Computed values

compound  space group  case  functional  peak thermoelectric power factor per relaxation time at 300 K [×10¹⁰ W/(m K² s)]  peak thermoelectric power factor per relaxation time at 600 K [×10¹⁰ W/(m K² s)]  peak thermoelectric power factor per relaxation time at 900 K [×10¹⁰ W/(m K² s)]
Ca6TeSe5  C2/m, no. 12  holes  HSE06 + SOC  5.5  14  24